First-principles data

Formula; Symmetry; Functional; Isochoric heat capacity (50 K) [J/(mol K)]; Isochoric heat capacity (100 K) [J/(mol K)]; Isochoric heat capacity (200 K) [J/(mol K)]; Isochoric heat capacity (298 K) [J/(mol K)]; Isochoric heat capacity (600 K) [J/(mol K)]; Isochoric heat capacity (1000 K) [J/(mol K)]; experiment
RbNdW₂O₈; C2/c; r2SCAN; 50; 112; 186; 227; 275; 289; -
denningite-type CuMnTe₄O₁₀; -; r2SCAN+U; 67; 150; 256; 312; 371; 389; -
CsBC₃BrF₉; P2₁3; r2SCAN; 98; 144; 204; 248; 321; 351; -
CsAc3F10; Fm-3m; r2SCAN; 106; 206; 293; 321; 342; 346; -
Ca₂LaAgF₈; I4/mmm; r2SCAN; 53; 144; 238; 269; 292; 296; -
Zr₄Pt₂N; Fd3̄m; r2SCAN; 49.7; 105.0; 146.3; 160.3; 170.8; 172.9; -
MnPdAs; P6̄2m; r2SCAN; 32.1; 56.1; 69.0; 72.0; 74.1; 74.7; -
BaSr₅S₆; C2/m; r2SCAN+rVV10; 90; 198; 266; 283; 295; 298; -
GeSeS; P2₁/c; r2SCAN+rVV10; 23.1; 42.3; 61.2; 67.8; 72.9; 74.1; -
LaCrO₄F; C2/m; r2SCAN; 35.7; 72.1; 112.7; 133.0; 159.6; 168.7; -
ilmenite-type nickel titanium trioxide (NiTiO3); -; r2SCAN+U; 7.0; 30.5; 72.0; 93.5; 115.0; 121.0; heat capacity = 99.25 J/(mol K) (298 K)
YTiSbO₆; P312; r2SCAN; 21.6; 62.1; 128.7; 167.4; 207.0; 217.8; -
Y₂ZnS₄; Fd3̄m; r2SCAN; 39.2; 96.6; 146.3; 161.0; 170.8; 173.6; -
vanadyl arsenate (VO(AsO4)); P2₁/c; r2SCAN+rVV10; 16.8; 47.6; 93.8; 121.1; 155.4; 166.6; -
Sr2NiWO6; I4/m; r2SCAN+U; 40; 97; 165; 198; 233; 243; -
Sc₂SiS; R3̄m; r2SCAN; 12.4; 44.4; 78.4; 89.2; 96.8; 98.8; -
CaIn; I4/mmm; r2SCAN; 23.2; 39.0; 46.8; 48.4; 49.6; 49.8; -
Pr₂Zn₆Ge₃; P6̄2m; r2SCAN; 103; 198; 251; 263; 272; 273; -
C₁₀H₆CoN₆NaO₈; P1̄; r2SCAN+rVV10; 74; 160; 278; 368; 560; 672; -
Ag₂ScGaSe₄; I4̄; r2SCAN+rVV10; 84.8; 140.0; 179.2; 189.6; 196.8; 198.4; -
Cu2CdSiSeS3; Cm; r2SCAN; 57.6; 109.6; 160.8; 179.2; 193.6; 197.6; -
monoclinic LaTaO4; P21/c; r2SCAN; 22.8; 54.0; 96.0; 117.6; 139.8; 145.8; -
Y₃GaO₆; Cmc2₁; r2SCAN; 24; 78; 157; 196; 234; 243; -
CrPSe₂S₂; C2/m; r2SCAN+rVV10; 31.8; 74.4; 115.2; 130.8; 144.6; 147.6; -